Calculated properties

Compound, Symmetry, Functional, n∞, Optical dielectric constant, 589 nm refractive index, Birefringence in the long-wavelength limit, Birefringence value (Δn) at λ = 589 nm, Lowest photon energy with direct absorption coefficient α_dir ≥ 1 μm⁻¹ [eV]
Ca5 Cr1 N5, Pbcm, r²SCAN shifted to the HSE06 gap, 2.54, 6.47, 1.98, 0.061, 0.401, 1.77